| compound | symmetry | method | result |
|---|---|---|---|
| TiZnAl | Imma | r²SCAN | elastic stiffness constant C11 244 GPa; elastic stiffness constant C12 65.3 GPa; elastic stiffness constant C13 66.3 GPa; elastic stiffness constant C22 239 GPa; elastic stiffness constant C23 38.9 GPa; elastic stiffness constant C33 247 GPa |
| BaAg2GeSe2S2 | C2 | r2SCAN+rVV10 | elastic stiffness constant C44 19.2 GPa; elastic stiffness constant C55 16.1 GPa; elastic stiffness constant C66 13.1 GPa; elastic stiffness constant C15 -13.0 GPa; elastic stiffness constant C25 -4.0 GPa; elastic stiffness constant C35 -10.8 GPa |
| CdC12N2H10Br2 | P-1 | r2SCAN+rVV10 | elastic stiffness constant C11 25.5 GPa; elastic stiffness constant C12 11.3 GPa; elastic stiffness constant C13 10.3 GPa; elastic stiffness constant C22 54.8 GPa; elastic stiffness constant C23 37.8 GPa; elastic stiffness constant C33 45.9 GPa |
| FeNi2 | C2/m | r²SCAN | elastic stiffness constant C44 135 GPa; elastic stiffness constant C55 73.5 GPa; elastic stiffness constant C66 134 GPa; elastic stiffness constant C15 27.2 GPa; elastic stiffness constant C25 -15.2 GPa; elastic stiffness constant C35 -37.6 GPa |
| Ag2GeF8 | C2/m | r2SCAN+rVV10 | elastic stiffness constant C46 5.1 GPa |
| BaSrMgTe3 | Pnma | r2SCAN+rVV10 | elastic stiffness constant C11 39.5 GPa; elastic stiffness constant C12 25.5 GPa; elastic stiffness constant C13 25.5 GPa; elastic stiffness constant C22 62.8 GPa; elastic stiffness constant C23 22.7 GPa; elastic stiffness constant C33 55.0 GPa |
| C7H10CoN2O11 | P-1 | r2SCAN+U+rVV10 | elastic stiffness constant C24 -7.2 GPa; elastic stiffness constant C25 -3.4 GPa; elastic stiffness constant C26 10.6 GPa; elastic stiffness constant C34 -0.4 GPa; elastic stiffness constant C35 -0.8 GPa; elastic stiffness constant C36 3.4 GPa |
| K4P21I | Cmcm | r2SCAN+rVV10 | elastic stiffness constant C11 90.2 GPa; elastic stiffness constant C12 11.0 GPa; elastic stiffness constant C13 7.2 GPa; elastic stiffness constant C22 23.9 GPa; elastic stiffness constant C23 5.5 GPa; elastic stiffness constant C33 62.1 GPa |
| Y4Ir3Ag | P4/mmm | r²SCAN | elastic stiffness constant C11 176 GPa; elastic stiffness constant C12 86.2 GPa; elastic stiffness constant C13 101 GPa; elastic stiffness constant C33 146 GPa; elastic stiffness constant C44 46.8 GPa; elastic stiffness constant C66 17.0 GPa |
| Tb3O2(SeO3)2Cl | Pnma | r²SCAN | elastic stiffness constant C11 134 GPa; elastic stiffness constant C12 69.3 GPa; elastic stiffness constant C13 34.5 GPa; elastic stiffness constant C22 136 GPa; elastic stiffness constant C23 76.7 GPa; elastic stiffness constant C33 101 GPa |
| Ca2Ni2Al | Immm | r²SCAN | elastic stiffness constant C11 116 GPa; elastic stiffness constant C12 40.2 GPa; elastic stiffness constant C13 39.7 GPa; elastic stiffness constant C22 84.9 GPa; elastic stiffness constant C23 29.5 GPa; elastic stiffness constant C33 92.7 GPa |
| AuIn | Cmcm | r²SCAN | elastic stiffness constant C11 89.3 GPa; elastic stiffness constant C12 54.5 GPa; elastic stiffness constant C13 79.8 GPa; elastic stiffness constant C22 134 GPa; elastic stiffness constant C23 85.2 GPa; elastic stiffness constant C33 129 GPa |
| L12 VPt3 | - | r²SCAN | elastic stiffness constant C11 368 GPa; elastic stiffness constant C12 193 GPa; elastic stiffness constant C44 141 GPa |
| C3H4KN3OS3 | P-1 | r2SCAN+rVV10 | elastic stiffness constant C45 -3.6 GPa; elastic stiffness constant C46 -0.1 GPa; elastic stiffness constant C56 1.2 GPa |
| SrMg2InSn2 | P-3m1 | r²SCAN | elastic stiffness constant C11 67.2 GPa; elastic stiffness constant C12 47.1 GPa; elastic stiffness constant C13 23.5 GPa; elastic stiffness constant C33 44.5 GPa; elastic stiffness constant C44 20.9 GPa; elastic stiffness constant C14 13.8 GPa |
| SrCu3S3 | P63/m | r²SCAN | elastic stiffness constant C11 39.7 GPa; elastic stiffness constant C12 34.8 GPa; elastic stiffness constant C13 43.1 GPa; elastic stiffness constant C33 148 GPa; elastic stiffness constant C44 25.9 GPa |